{"formula": "Mo4AlS8", "sg": "F-43m", "xc": "DFT-r2SCAN", "remark": "doubtful: the smearing may have much effect on the result", "magnetic moment [μB/formula unit]": 0.01}
{"formula": "BaHg3Pb3", "sg": "R3m", "xc": "DFT-r2SCAN", "magnetic moment [μB/formula unit]": 0.00}
{"formula": "SrFeNiO4", "sg": "Cm", "xc": "DFT-r2SCAN", "magnetic moment [μB/formula unit]": 0.00}
{"formula": "Na2CrO3", "sg": "Fddd", "xc": "PBE+U", "magnetic moment [μB/formula unit]": 0.00}
{"formula": "CrNb2HfC4", "sg": "R3m, no. 160", "xc": "LAK", "remark": "doubtful: the run may have ended in a false, metastable or unconverged electronic or spin state", "magnetic moment [μB/formula unit]": 0.22}
{"formula": "CuAg2Co", "sg": "Ama2, no. 40", "xc": "DFT-PBE", "remark": "another spin order may be lower", "magnetic moment [μB/formula unit]": 1.49}
{"formula": "Sr3LaFe4O12", "sg": "Im-3m", "xc": "r2SCAN+U", "magnetic moment [μB/formula unit]": 17.0}
{"formula": "Ti3TcRu2", "sg": "Cmmm", "xc": "DFT-r2SCAN", "magnetic moment [μB/formula unit]": 0.00}